Calculated properties

We ran DFT-r2SCAN on Ta2Mo16H3Te24 in P-1 and found that its cell volume V is 1119 Å³ and its number of formula units Z is 1.